Calculated properties

Compound; Space group; Functional; Result
W3Si5C8; P3m1; GGA-PBEsol; "cell volume 180.1 Å³; number of atoms in the cell 16"
olivine-type beryllium aluminium oxide; -; r²SCAN; "cell volume 227.6 Å³; number of atoms in the cell 28; volume per atom 8.130 Å³"
Ni3Al; I4/mmm; EAM (force field); "cell volume (8 atoms) 87.04 Å³; volume per atom 10.88 Å³"
CuPdSr2; R3m; HSE12; "cell volume (hexagonal axes) 396.1 Å³; number of formula units Z 3"
iron diboride (FeB2); P6/mmm; CHGNet 0.3.0 (machine-learned potential); "cell volume 21.87 Å³; number of formula units Z 1; volume per atom 7.290 Å³"
TiZr2Hf2C3N2; P-6m2; r²SCAN; "cell volume (Z = 2) 240.4 Å³; volume per atom 12.02 Å³"
SnLiTi2; Cmmm; PET-OMat-S (machine-learned potential); cell volume (8 atoms) 139.0 Å³
Pt4Fe; I4/m; MACE-MPA-0 (machine-learned potential); cell volume (10 atoms) 150.5 Å³
AlGaLu3N5; I4mm; GGA-PBEsol; "cell volume (Z = 2) 235.4 Å³; volume per atom 11.77 Å³"
alpha-samarium(III) molybdate; -; HSE06; "cell volume 969.0 Å³; number of formula units Z 4; volume per atom 14.25 Å³"
Ta3TbO9; C2/m; HSE06; cell volume (52 atoms) 715.5 Å³
Rb2PtC2; P-3m1; PET-OMAD-S (machine-learned potential); cell volume (5 atoms) 128.0 Å³
AlZnRh2; Fm-3m; LDA; "cell volume 205.2 Å³; number of atoms in the cell 16"
LiCuCl2; R-3m; r²SCAN; "cell volume (hexagonal axes) 249.5 Å³; number of atoms in the cell 12"
Sc2Ge2S5; P-3m1; vdW-DF-C09; "cell volume 184.1 Å³; number of formula units Z 1"
VAlTe2O8; P2_1/c; GGA-PBEsol; "cell volume 611.0 Å³; number of atoms in the cell 48; volume per atom 12.73 Å³"
Cu2GaInSe4; I-4; PET-OMat-S (machine-learned potential); "cell volume 383.4 Å³; number of formula units Z 2"
trihafnium tetranitride (Hf3N4); Cmcm; r²SCAN; "cell volume 332.4 Å³; number of formula units Z 4"
Ta2SrN4; P2/m; r²SCAN; "cell volume 101.9 Å³; number of atoms in the cell 7"
Nb8AsSe; P2_1/m; r²SCAN; cell volume (Z = 2) 364.4 Å³
elemental selenium (Se); P3_121; PBE+D3(BJ); "cell volume 72.58 Å³; number of atoms in the cell 3"
TaScLi2; Pmm2; GGA-PBE; cell volume (Z = 1) 76.91 Å³
Al2GaB2P5; Cm; HSE06; cell volume (Z = 2) 330.5 Å³
AlCuMo2; P4/mmm; SOGGA11; "cell volume 58.86 Å³; number of formula units Z 1"
Y3Zn2Al; C2/m; HSE06; "cell volume 279.3 Å³; number of formula units Z 2; volume per atom 23.27 Å³"
Ac2Zn6Si3; P-62m; r²SCAN; cell volume (Z = 1) 216.4 Å³
ZnCd8Mg15Te8Se16; P1; HSEsol; cell volume (48 atoms) 1361 Å³
monoclinic perovskite bismuth manganese trioxide; C2/c; revPBE+D3; cell volume (Z = 8) 487.2 Å³
Hg2AgTlAs2Se6; I-42m; r²SCAN+rVV10; cell volume (48 atoms) 1311 Å³
Li2NiO2; R-3m; r²SCAN+U+rVV10; "cell volume (hexagonal axes) 620.2 Å³; number of formula units Z 15"
ZnI2·H2O; P2_1; r²SCAN; cell volume (Z = 2) 307.2 Å³
BiSbTe3; Pmn2_1; SevenNet-0+D3(BJ) (machine-learned potential); cell volume (Z = 4) 644.6 Å³